First-principles data

NH₄PbCl₃ (R3) / r²SCAN shifted to the HSE06 gap + spin-orbit coupling / refractive index at 589 nm (across c): 1.96 / refractive index at 589 nm (along c): 2.05
Y₄ScMg₅ (P4/mmm) / DFT-r2SCAN / volume: 26.9 Å³/atom
Co₂Ni₇, (112̄0) thin film, ~8 Å slab cut parallel to {211} of the cubic parent structure, with Fe occupying the outermost Ni sites / DFT-PBEsol / mean distance to the nearest neighbour: 2.390 Å / height between the outermost atoms: 7.601 Å / distance from a replaced site to the nearest atom of the rest of the film: 2.359 Å
NaAuC₂ (P4/mmm) / DFT-r2SCAN / field gradient Vzz (Na): 1.75 ×10²¹ V/m² / field gradient's asymmetry (Na): 0.00 / quadrupole coupling size (Na): 4.41 MHz / highest NQR line (Na): 2.20 MHz / field gradient's asymmetry (C): 0.00